Computed values

CrCo5Ga4 (P4/mmm), (1 1 0) surface plane, 4.0 Å thick / PET-OMat-S (machine-learned potential) / surface formation energy: 1.58 J/m^2